First-principles data

DFT-HSE06 predicts that RbRu2O5F [#109] has a net magnetic moment of 0.00 μB per formula unit.